DFT results

Ni2CoTe4 (Imma) / r²SCAN / dNN(Ni–Te) 2.45 angstrom / dNN(Co–Te) 2.54 angstrom
TiNb2Mo (F-43m) / r²SCAN / E_f 0.00 eV atom⁻¹